amorphous HfSiO4, Ti dopant on a Hf site, mean over sites by HSE06 hybrid DFT (remark: this method failed its lab check; a learned potential made the glass) → transition level above valence band (+1/0) 0.60 eV, transition level below conduction band (+1/0) 5.34 eV, transition level above valence band (0/-1) 3.81 eV, transition level below conduction band (0/-1) 2.13 eV, transition level above valence band (-1/-2) 5.59 eV, transition level below conduction band (-1/-2) 0.35 eV
Li3BS3 (Pnma), F on S's site, site 4c at 0.3 0.25 0.16 by HSE06 hybrid DFT → transition level above valence band (+1/-1) 3.22 eV, transition level below conduction band (+1/-1) 0.92 eV
laurionite-type Pb(OH)I, F dopant on an O site by HSE06 hybrid DFT → transition level above valence band (+1/-1) 2.42 eV, transition level below conduction band (+1/-1) 1.27 eV
4H-SiC, Ti-Ge pair (Ti_Si–Ge_Si) by r2SCAN meta-GGA → transition level above valence band (0/-1) 2.77 eV